hafnium zirconium iridium germanide (HfZrIr6Ge8) [Cm] by r²SCAN => volume of the conventional unit cell 535.0 Å³, number of atoms in the cell 32
Mn-Co compound Mn3Co [Pm-3m] by PBEsol (remark: doubtful) => volume of the conventional unit cell 40.72 Å³, number of atoms in the cell 4, volume per atom 10.18 Å³
HfSbTe4 [C2/m] by r²SCAN+rVV10 => volume of the conventional unit cell 383.0 Å³, number of atoms in the cell 12
VCr2SiO6 [P-1] by r²SCAN+U => volume of the conventional unit cell (20 atoms) 202.6 Å³
rhombohedral perovskite CsGeI3 by PET-OMAD-S (machine-learned potential) => volume of the conventional unit cell (hexagonal axes, 15 atoms) 610.1 Å³
Mg2Pb3S5 [R-3m] by MACE-MPA-0 (machine-learned potential) => volume of the conventional unit cell (hexagonal axes) 697.4 Å³, number of atoms in the cell 30
manganese tungsten oxide (Mn3WO6) [R-3] by r²SCAN+U+rVV10 => volume of the conventional unit cell (hexagonal axes, Z = 6) 711.6 Å³
wolframite-type MoMgO4 by r²SCAN => volume of the conventional unit cell (Z = 2) 130.3 Å³
Nb [Fddd] by GFN1-xTB (tight binding) (remark: doubtful: it relaxed to a cell whose proportions differ from the given one's by over 8%) => volume of the conventional unit cell 157.4 Å³, number of atoms in the cell 8, volume per atom 19.68 Å³
gallium aluminum arsenide (Ga3AlAs4) [Pmm2] by PET-OMAD-S (machine-learned potential) => volume of the conventional unit cell 182.2 Å³, number of formula units Z 1, volume per atom 22.78 Å³
Si2CGe [P3m1] by SevenNet-0 (machine-learned potential) => volume of the conventional unit cell (Z = 1) 63.33 Å³, volume per atom 15.83 Å³
Zr-Ni-Ag compound ZrNiAg2 [Pmma] by r²SCAN => volume of the conventional unit cell 134.7 Å³, number of formula units Z 2, volume per atom 16.84 Å³
CoBaOSe [Cmcm] by SevenNet-l3i5 (machine-learned potential) => volume of the conventional unit cell 343.6 Å³, number of formula units Z 4
francium thallium bromide (FrTlBr2) [R-3m] by HSE06 => volume of the conventional unit cell (hexagonal axes) 539.7 Å³, number of atoms in the cell 12
AlBN2 [Pmm2] by rev-vdW-DF2 => volume of the conventional unit cell 187.9 Å³, number of atoms in the cell 16, volume per atom 11.74 Å³
tin telluride (SnTe2) [P63/mmc] by rVV10 => volume of the conventional unit cell (6 atoms) 199.0 Å³, volume per atom 33.17 Å³